Li7N2I [Fd-3m]
functional: DFT (r2SCAN)
total magnetic moment per formula unit: 0.00 μ_B

Nb3La2C5 [Pmmn]
functional: DFT (r2SCAN)
net magnetic moment: 0.00 μB/formula unit

Ba4GeSiO4 [Pmn21]
functional: DFT (r2SCAN)
total spin moment per formula unit: 0.00 μB

VMnSiO5 [Cc]
functional: r²SCAN+U
total magnetic moment: 6.0 μB/formula unit

Si5Se6 [F-43m]
functional: DFT (r2SCAN)
net magnetic moment: 0.00 μB/formula unit

V2Hf6Ge [Amm2]
functional: DFT (r2SCAN)
magnetic moment: 0.00 μB per formula unit

CrGeO4 [I41md]
functional: DFT (LDA)
magnetic moment: 2.00 μB per formula unit

Ru3Mo3N4 [P4mm]
functional: DFT (r2SCAN)
remark: another spin order may be lower
net magnetic moment: 1.80 μB per formula unit

Pd5Co2Fe [Cmmm]
functional: DFT (r2SCAN)
remark: another spin order may be lower
magnetic moment: 8.94 μB per formula unit

Cr2CaB2O7 [R-3c]
functional: PBE+U
magnetic moment: 0.00 μB per formula unit

MgCdSeS [P3m1]
functional: r²SCAN+rVV10
total magnetic moment per formula unit: 0.00 μB

PdCoFe2 [P2/m]
functional: DFT (LDA)
remark: another spin order may be lower
magnetic moment: 7.40 μB per formula unit

iodine trioxide [C2/m]
functional: r²SCAN+D3
total spin moment: 0.00 μB per formula unit

MoNb2O8 [P1]
functional: hybrid DFT (HSE06)
net moment per formula unit: 0.00 μB

GaNiCrV [F-43m]
functional: DFT (r2SCAN)
magnetic moment: 0.02 μB per formula unit

Na2ZnU2(C2O4)6·4H2O [P-1]
functional: r²SCAN+U
total magnetic moment per formula unit: 0.00 μ_B

MnFeAs [P-62m]
functional: DFT (r2SCAN)
magnetic moment: 0.00 μB/formula unit

Mo3Ga3TlO11 [P63mc]
functional: DFT (r2SCAN)
net moment per formula unit: 0.00 μB

Ni3Ta16Si4 [P422]
functional: DFT (r2SCAN)
total magnetic moment per formula unit: 0.00 μB

BiRa2SbO6 [Fm-3m]
functional: hybrid DFT (HSE06)
magnetic moment: 0.00 μB/formula unit

NiCo3Pt [R3m]
functional: DFT (LDA)
remark: another spin order may be lower
magnetic moment per formula unit: 5.85 μB

lithium iron arsenide [P4/nmm]
functional: DFT (r2SCAN)
total spin moment per formula unit: 0.00 μB

Al3Pd4Ge [R3]
functional: DFT (r2SCAN)
magnetic moment per formula unit: 0.00 μB

Sn2Fe4U [P42/mnm]
functional: DFT (LDA)
remark: doubtful; another spin order may be lower
net magnetic moment: 5.46 μB per formula unit